First-principles data

- ZnFe(CO3)2 (P-1), calculated at 300 K: r2SCAN+U phonon frequency below which 50% of the heat is carried 88 cm⁻¹, phonon frequency below which 90% of the heat is carried 235 cm⁻¹
- berthierite (FeSb2S4) (Pnma), calculated at 300 K: DFT-r2SCAN phonon frequency below which 50% of the heat is carried 35 cm⁻¹, phonon frequency below which 90% of the heat is carried 94 cm⁻¹
- Mg6ZrO8 (Fm-3m), calculated at 300 K: DFT-r2SCAN phonon frequency below which 50% of the heat is carried 98 cm⁻¹, phonon frequency below which 90% of the heat is carried 236 cm⁻¹
- Ba2Gd2Si4O13 (C2/c), calculated at 300 K: DFT-r2SCAN phonon frequency below which 50% of the heat is carried 46 cm⁻¹, phonon frequency below which 90% of the heat is carried 177 cm⁻¹
- LaZn2PN4 (I-42m), calculated at 600 K: DFT-r2SCAN phonon frequency below which 50% of the heat is carried 66 cm⁻¹, phonon frequency below which 90% of the heat is carried 207 cm⁻¹
- ordered Mg0.125Zn0.875O (P3m1), calculated at 300 K: DFT-r2SCAN phonon frequency below which 50% of the heat is carried 65 cm⁻¹, phonon frequency below which 90% of the heat is carried 131 cm⁻¹
- TbFeO3 (Pnma), calculated at 300 K: r2SCAN+U phonon frequency below which 50% of the heat is carried 62 cm⁻¹, phonon frequency below which 90% of the heat is carried 232 cm⁻¹
- Mg2TaN3 (Cmc2_1), calculated at 300 K: DFT-r2SCAN phonon frequency below which 50% of the heat is carried 66 cm⁻¹, phonon frequency below which 90% of the heat is carried 218 cm⁻¹
- GeSi2As4 (I-42m), at 300 K: DFT-r2SCAN phonon frequency below which 50% of the heat is carried 57 cm⁻¹, phonon frequency below which 90% of the heat is carried 120 cm⁻¹
- tetragonal Mo5Si3 (I4/mcm), calculated at 300 K: DFT-r2SCAN phonon frequency below which 50% of the heat is carried 85 cm⁻¹, phonon frequency below which 90% of the heat is carried 192 cm⁻¹
- MoN2 (P63/mmc), at 300 K: DFT-r2SCAN phonon frequency below which 50% of the heat is carried 143 cm⁻¹, phonon frequency below which 90% of the heat is carried 263 cm⁻¹
- Ba7Zr(BO3)6 (R-3), calculated at 300 K: DFT-r2SCAN phonon frequency below which 50% of the heat is carried 36 cm⁻¹, phonon frequency below which 90% of the heat is carried 154 cm⁻¹
- Ba2LaAg5S6 (C2/m), calculated at 300 K: DFT-r2SCAN phonon frequency below which 50% of the heat is carried 30 cm⁻¹, phonon frequency below which 90% of the heat is carried 121 cm⁻¹
- spinel CdCr2S4, calculated at 300 K: DFT-r2SCAN phonon frequency below which 50% of the heat is carried 50 cm⁻¹, phonon frequency below which 90% of the heat is carried 163 cm⁻¹
- 3R-WSe2 (R3m), calculated at 600 K: r2SCAN+rVV10 phonon frequency below which 50% of the heat is carried 71 cm⁻¹, phonon frequency below which 90% of the heat is carried 112 cm⁻¹
- BaAu2GeS4 (I222), calculated at 600 K: r2SCAN+rVV10 phonon frequency below which 50% of the heat is carried 27 cm⁻¹, phonon frequency below which 90% of the heat is carried 69 cm⁻¹
- CaMg6NiO8 (P4/mmm), calculated at 300 K: r2SCAN+U phonon frequency below which 50% of the heat is carried 94 cm⁻¹, phonon frequency below which 90% of the heat is carried 274 cm⁻¹
- Sr2FeO3Br (P4/nmm), calculated at 600 K: r2SCAN+U+rVV10 phonon frequency below which 50% of the heat is carried 64 cm⁻¹, phonon frequency below which 90% of the heat is carried 332 cm⁻¹
- La2TeO6 (P2_12_12_1), calculated at 600 K: DFT-r2SCAN phonon frequency below which 50% of the heat is carried 45 cm⁻¹, phonon frequency below which 90% of the heat is carried 110 cm⁻¹
- NiTe6O13 (R-3), calculated at 600 K: r2SCAN+U phonon frequency below which 50% of the heat is carried 34 cm⁻¹, phonon frequency below which 90% of the heat is carried 165 cm⁻¹
- Ag2Cu2O3 (I4_1/amd), calculated at 600 K: DFT-r2SCAN phonon frequency below which 50% of the heat is carried 93 cm⁻¹, phonon frequency below which 90% of the heat is carried 278 cm⁻¹
- RbCu3Se2 (P-3m1), calculated at 300 K: r2SCAN+rVV10 phonon frequency below which 50% of the heat is carried 34 cm⁻¹, phonon frequency below which 90% of the heat is carried 83 cm⁻¹
- MgBeTe2 (Pmn2_1), calculated at 600 K: r2SCAN+rVV10 phonon frequency below which 50% of the heat is carried 45 cm⁻¹, phonon frequency below which 90% of the heat is carried 100 cm⁻¹
- Sr4As2Te (Fd-3m), at 300 K: r2SCAN+rVV10 phonon frequency below which 50% of the heat is carried 30 cm⁻¹, phonon frequency below which 90% of the heat is carried 88 cm⁻¹
- BaAl2S4 (Cccm), calculated at 600 K: r2SCAN+rVV10 phonon frequency below which 50% of the heat is carried 80 cm⁻¹, phonon frequency below which 90% of the heat is carried 266 cm⁻¹
- In3O3N (R-3m), at 300 K: DFT-r2SCAN phonon frequency below which 50% of the heat is carried 54 cm⁻¹, phonon frequency below which 90% of the heat is carried 121 cm⁻¹
- PtSn4 (Ccce), at 300 K: DFT-r2SCAN phonon frequency below which 50% of the heat is carried 30 cm⁻¹, phonon frequency below which 90% of the heat is carried 96 cm⁻¹
- Pb2O3 (P2_1/c), calculated at 300 K: DFT-r2SCAN phonon frequency below which 50% of the heat is carried 34 cm⁻¹, phonon frequency below which 90% of the heat is carried 181 cm⁻¹
- BaYAgSe2S (Cmcm), at 300 K: r2SCAN+rVV10 phonon frequency below which 50% of the heat is carried 42 cm⁻¹, phonon frequency below which 90% of the heat is carried 112 cm⁻¹
- LiBaMnO3 (Cmcm), at 300 K: r2SCAN+U phonon frequency below which 50% of the heat is carried 70 cm⁻¹, phonon frequency below which 90% of the heat is carried 289 cm⁻¹
- MgAl2Te2Se2 (P1), at 300 K: r2SCAN+rVV10 phonon frequency below which 50% of the heat is carried 37 cm⁻¹, phonon frequency below which 90% of the heat is carried 88 cm⁻¹
- hexagonal InGaO3, calculated at 600 K: DFT-r2SCAN phonon frequency below which 50% of the heat is carried 68 cm⁻¹, phonon frequency below which 90% of the heat is carried 210 cm⁻¹